LaInTeO6 (P312); r²SCAN; elastic constant (C11): 240 GPa; elastic constant (C12): 128 GPa; elastic constant (C13): 91.4 GPa; elastic constant (C33): 153 GPa; elastic constant (C44): 57.8 GPa; elastic constant (C15): -17.9 GPa
α-phosphorus(V) nitride (No. 15); r²SCAN; elastic constant (C44): 115 GPa; elastic constant (C55): 125 GPa; elastic constant (C66): 113 GPa; elastic constant (C15): -43.8 GPa; elastic constant (C25): -13.2 GPa; elastic constant (C35): -25.3 GPa
HoPtSn intermetallic (No. 189); r²SCAN; elastic constant (C11): 208 GPa; elastic constant (C12): 79.9 GPa; elastic constant (C13): 90.9 GPa; elastic constant (C33): 169 GPa; elastic constant (C44): 68.4 GPa
La4PtPSe2 (No. 10); r2SCAN+rVV10; elastic constant (C46): 10.5 GPa
(H3O)CdCl3 (No. 62); r2SCAN+rVV10; elastic constant (C44): 7.0 GPa; elastic constant (C55): 3.9 GPa; elastic constant (C66): 11.6 GPa
indium titanium nitride (InTi3N2) (No. 194); r²SCAN; elastic constant (C11): 346 GPa; elastic constant (C12): 79.5 GPa; elastic constant (C13): 112 GPa; elastic constant (C33): 312 GPa; elastic constant (C44): 116 GPa
C6H8O6 (P21); r2SCAN+rVV10; elastic constant (C46): -3.5 GPa
calcium scandium tungsten oxide (Ca2ScWO6) (No. 12); r2SCAN+U; elastic constant (C11): 277 GPa; elastic constant (C12): 90.2 GPa; elastic constant (C13): 138 GPa; elastic constant (C22): 276 GPa; elastic constant (C23): 123 GPa; elastic constant (C33): 268 GPa
calcium manganese palladium antimonide (Ca2MnPd3Sb4) (No. 115); r²SCAN; elastic constant (C11): 91.8 GPa; elastic constant (C12): 67.6 GPa; elastic constant (C13): 70.8 GPa; elastic constant (C33): 117 GPa; elastic constant (C44): 15.3 GPa; elastic constant (C66): 25.2 GPa
ZrCu3Zn9 intermetallic (No. 12); r²SCAN; elastic constant (C44): 94.7 GPa; elastic constant (C55): 58.6 GPa; elastic constant (C66): 58.9 GPa; elastic constant (C15): 1.7 GPa; elastic constant (C25): -1.3 GPa; elastic constant (C35): -0.4 GPa
NiAs-type nickel bismuthide; r²SCAN; elastic constant (C11): 150 GPa; elastic constant (C12): 74.0 GPa; elastic constant (C13): 81.4 GPa; elastic constant (C33): 144 GPa; elastic constant (C44): 52.3 GPa
SrLa2RhO6 (P21/c); r²SCAN; elastic constant (C46): 10.3 GPa
magnesium manganese vanadium oxide (Mg30MnVO32) (No. 123); r2SCAN+U; elastic constant (C11): 311 GPa; elastic constant (C12): 95.2 GPa; elastic constant (C13): 95.3 GPa; elastic constant (C33): 311 GPa; elastic constant (C44): 149 GPa; elastic constant (C66): 149 GPa
terbium oxysulfide (No. 164); r²SCAN; elastic constant (C11): 219 GPa; elastic constant (C12): 95.9 GPa; elastic constant (C13): 81.5 GPa; elastic constant (C33): 212 GPa; elastic constant (C44): 82.9 GPa; elastic constant (C14): 3.7 GPa
zirconium nickel boride (Zr2Ni21B6) (No. 225); r²SCAN; elastic constant (C11): 360 GPa; elastic constant (C12): 183 GPa; elastic constant (C44): 93.1 GPa
chromium palladium antimonide (CrPd9Sb2) (No. 123); r²SCAN; elastic constant (C11): 222 GPa; elastic constant (C12): 133 GPa; elastic constant (C13): 134 GPa; elastic constant (C33): 213 GPa; elastic constant (C44): 65.5 GPa; elastic constant (C66): 67.8 GPa
Sc5RhCu4 (P4/mmm); r²SCAN; elastic constant (C11): 151 GPa; elastic constant (C12): 82.1 GPa; elastic constant (C13): 78.1 GPa; elastic constant (C33): 155 GPa; elastic constant (C44): 49.5 GPa; elastic constant (C66): 52.5 GPa
Sc3Cu4Ga7 intermetallic (No. 12); r²SCAN; elastic constant (C44): 72.3 GPa; elastic constant (C55): 58.2 GPa; elastic constant (C66): 60.9 GPa; elastic constant (C15): 1.5 GPa; elastic constant (C25): -19.5 GPa; elastic constant (C35): 4.0 GPa
Ta4Rh5Zn intermetallic (No. 123); r²SCAN; elastic constant (C11): 337 GPa; elastic constant (C12): 173 GPa; elastic constant (C13): 196 GPa; elastic constant (C33): 345 GPa; elastic constant (C44): 107 GPa; elastic constant (C66): 51.7 GPa
gallium rhodium molybdenum oxide (GaRhMoO6) (No. 102); r²SCAN; elastic constant (C11): 287 GPa; elastic constant (C12): 230 GPa; elastic constant (C13): 170 GPa; elastic constant (C33): 343 GPa; elastic constant (C44): 94.3 GPa; elastic constant (C66): 216 GPa
ordered Cd0.5Zn0.5O (No. 31); r²SCAN; elastic constant (C11): 166 GPa; elastic constant (C12): 84.5 GPa; elastic constant (C13): 105 GPa; elastic constant (C22): 194 GPa; elastic constant (C23): 127 GPa; elastic constant (C33): 130 GPa
Ca2ZnIn3 (Pmm2); r²SCAN; elastic constant (C44): 38.9 GPa; elastic constant (C55): 29.3 GPa; elastic constant (C66): 30.7 GPa
calcium palladium phosphide (Ca3PdP2) (No. 62); r²SCAN; elastic constant (C11): 116 GPa; elastic constant (C12): 36.8 GPa; elastic constant (C13): 39.7 GPa; elastic constant (C22): 127 GPa; elastic constant (C23): 36.8 GPa; elastic constant (C33): 67.7 GPa
ScMgPd4Ga2 (R-3m); r²SCAN; elastic constant (C11): 203 GPa; elastic constant (C12): 108 GPa; elastic constant (C13): 97.1 GPa; elastic constant (C33): 222 GPa; elastic constant (C44): 31.9 GPa; elastic constant (C14): -20.4 GPa